Calculated properties

* monoclinic Nb2 Ni1 Sb1 [P2₁/m]: SG4 unit-cell volume 134.9 Å³, number of formula units Z 2
* Cd2STe [R3m]: DFT (PBEsol) unit-cell volume (hexagonal axes, 12 atoms) 350.5 Å³
* orthorhombic F2 O4 Rb5 Sb1 [Amm2]: DFT (r2SCAN) unit-cell volume (24 atoms) 550.8 Å³
* rhombohedral Ge2 Pb1 Sn1 [R3m]: DFT (PBE) unit-cell volume (hexagonal axes) 380.8 Å³, number of atoms in the cell 12
* hexagonal Co9 Mg5 P7 [P-6]: DFT (PBEsol) unit-cell volume 255.5 Å³, number of atoms in the cell 21, volume per atom 12.17 Å³
* P2Se5 [Fdd2]: DFT (PBEsol) unit-cell volume 1573 Å³, number of formula units Z 8
* tetragonal Fe1 Pb2 [I4/mcm]: DFT (PBEsol) unit-cell volume (12 atoms) 256.1 Å³, volume per atom 21.34 Å³
* hexagonal F1 Ge1 K1 O3 Sr1 [P-6m2]: DFT (LDA) unit-cell volume 124.3 Å³, number of atoms in the cell 7
* Ba4BiI5 [Immm]: DFT (PBEsol) unit-cell volume 941.5 Å³, number of formula units Z 2
* cubic B1 Ru6 Sc2 [Fm-3m]: r2SCAN-L unit-cell volume 517.4 Å³, number of formula units Z 4
* tetragonal Ca3 O5 Zr1 [I4/mcm]: r2SCAN+rVV10 unit-cell volume (36 atoms) 499.3 Å³
* α-NaFeO2-type KBiSe₂: vdW-DF3-opt2 unit-cell volume (hexagonal axes) 359.6 Å³, number of formula units Z 3
* tetragonal perovskite SrSnO₃: DFT (LDA) unit-cell volume (Z = 4) 261.3 Å³, volume per atom 13.07 Å³
* Ni10Al7Bi [I4/mmm]: DFT (r2SCAN) unit-cell volume 930.2 Å³, number of formula units Z 4
* orthorhombic Ca1 Cd1 Sn2 [Amm2]: PET-MAD-S 1.6 (machine-learned potential) unit-cell volume 225.1 Å³, number of formula units Z 2
* Nd2Cd6O9 [P-31m]: DFT (r2SCAN) unit-cell volume 571.9 Å³, number of atoms in the cell 34